{"compound": "Hg2Tl2Te", "space_group": "R-3m", "method": "r2SCAN+rVV10", "energy above hull [meV/atom]": 18, "cohesive energy [eV/atom]": 1.93, "states at Fermi level [per eV per atom]": 0.05, "unenhanced Sommerfeld coefficient [mJ/(mol K²)]": 0.65, "density [g/cm³]": 10.19, "formation energy with spin-orbit coupling [eV/atom]": -0.139}
{"compound": "Co2VSe4", "space_group": "Cm", "method": "r2SCAN", "energy above hull [meV/atom]": 56, "cohesive energy [eV/atom]": 3.98, "states at Fermi level [per eV per atom]": 0.31, "unenhanced Sommerfeld coefficient [mJ/(mol K²)]": 5.18, "density [g/cm³]": 6.67}
{"compound": "ZrTaCoSi2", "space_group": "I-4m2", "method": "PBEsol+DMFT", "electronic heat capacity coefficient γ [mJ/(mol K²)]": 25.430}
{"compound": "Ba2LaAg5S6", "space_group": "C2/m", "method": "r2SCAN", "vibrational entropy (50 K) [J/(mol K)]": 99, "vibrational entropy (100 K) [J/(mol K)]": 239, "vibrational entropy (200 K) [J/(mol K)]": 438, "vibrational entropy (298 K) [J/(mol K)]": 568, "vibrational entropy (600 K) [J/(mol K)]": 806, "vibrational entropy (1000 K) [J/(mol K)]": 983}
{"compound": "Hf2Ni2Cu", "space_group": "Immm", "method": "r2SCAN", "energy above hull [meV/atom]": 54, "cohesive energy [eV/atom]": 5.56, "states at Fermi level [per eV per atom]": 0.67, "unenhanced Sommerfeld coefficient [mJ/(mol K²)]": 7.95, "density [g/cm³]": 11.87, "formation energy with spin-orbit coupling [eV/atom]": -0.375}
{"compound": "HfFe4B2", "space_group": "P42/mnm", "method": "r2SCAN", "energy above hull [meV/atom]": 152, "cohesive energy [eV/atom]": 5.65, "states at Fermi level [per eV per atom]": 0.48, "unenhanced Sommerfeld coefficient [mJ/(mol K²)]": 7.98, "density [g/cm³]": 9.27, "formation energy with spin-orbit coupling [eV/atom]": -0.307}
{"compound": "Li4PaPu3S8", "space_group": "R-3m", "method": "r2SCAN", "energy above hull [meV/atom]": 33, "cohesive energy [eV/atom]": 4.74, "states at Fermi level [per eV per atom]": 0.64, "unenhanced Sommerfeld coefficient [mJ/(mol K²)]": 24.0, "density [g/cm³]": 6.01, "formation energy with spin-orbit coupling [eV/atom]": -1.846}
{"compound": "Mo3MnIn2C2", "space_group": "P3m1", "method": "PBEsol+DMFT", "electronic heat capacity coefficient γ [mJ/(mol K²)]": 34.632}
{"compound": "La8RhSb2", "space_group": "C2/m", "method": "r2SCAN", "energy above hull [meV/atom]": 81, "cohesive energy [eV/atom]": 4.50, "states at Fermi level [per eV per atom]": 0.75, "unenhanced Sommerfeld coefficient [mJ/(mol K²)]": 19.5, "density [g/cm³]": 6.43, "formation energy with spin-orbit coupling [eV/atom]": -0.683}
{"compound": "MgTiIr2", "space_group": "Fm-3m", "method": "PBEsol", "lowest optical phonon at the zone centre (negative if imaginary) [cm⁻¹]": 168.1, "mean linear thermal expansion coefficient at 300 K [10⁻⁶/K]": 7.233, "mean Grüneisen parameter at 300 K": 1.813, "heat capacity at constant pressure at 300 K [J/(mol K)]": 91.04, "entropy at 298.15 K [J/(mol K)]": 112.36}
{"compound": "Ni2Bi3", "space_group": "R-3c", "method": "r2SCAN", "energy above hull [meV/atom]": 34, "cohesive energy [eV/atom]": 3.20, "states at Fermi level [per eV per atom]": 0.55, "unenhanced Sommerfeld coefficient [mJ/(mol K²)]": 6.45, "density [g/cm³]": 11.15, "formation energy with spin-orbit coupling [eV/atom]": 0.086}
{"compound": "Ir2CoZn", "space_group": "P4mm", "system": "(110) surface, 5.7 Å film", "method": "PBEsol+DMFT", "electronic heat capacity coefficient γ [mJ/(mol K²)]": 27.708}
{"compound": "TiCo2Ge(1 1 0) surface", "space_group": "Fm-3m", "system": "film thickness 6.1 Å", "method": "PBEsol+DMFT", "electronic heat capacity coefficient γ [mJ/(mol K²)]": 11.132}
{"compound": "La3Bi5O12", "space_group": "I-43m", "method": "r2SCAN", "isochoric heat capacity (50 K) [J/(mol K)]": 116, "isochoric heat capacity (100 K) [J/(mol K)]": 232, "isochoric heat capacity (200 K) [J/(mol K)]": 362, "isochoric heat capacity (298 K) [J/(mol K)]": 422, "isochoric heat capacity (600 K) [J/(mol K)]": 476, "isochoric heat capacity (1000 K) [J/(mol K)]": 490}
{"compound": "ZrTiWSi6", "space_group": "P2", "method": "PBEsol+DMFT", "electronic heat capacity coefficient γ [mJ/(mol K²)]": 5.571}
{"compound": "Ho2O2Se", "space_group": "P-3m1", "method": "r2SCAN", "vibrational entropy (50 K) [J/(mol K)]": 11.0, "vibrational entropy (100 K) [J/(mol K)]": 40.0, "vibrational entropy (200 K) [J/(mol K)]": 93.5, "vibrational entropy (298 K) [J/(mol K)]": 133.5, "vibrational entropy (600 K) [J/(mol K)]": 213.5, "vibrational entropy (1000 K) [J/(mol K)]": 276.0}